Simulation summary

compound & symmetry & theory & result \\
\hline
ordered MnSe$_{0.25}$S$_{0.75}$ & P-43m, No. 215 & r²SCAN & unit cell volume (8 atoms) 176.9 Å³ \\
ordered BeSiAs$_{0.5}$P$_{1.5}$ & C2, No. 5 & DFT-LDA & volume of the conventional unit cell 268.1 Å³; number of atoms in the cell 16 \\